DFT results

Compound, Symmetry, Method, Electron effective mass [m₀]
SrYAgTeSe2, Cmcm, r2SCAN+rVV10, 0.76
Ca4NBiTe, Cmcm, DFT (PBEsol), 0.27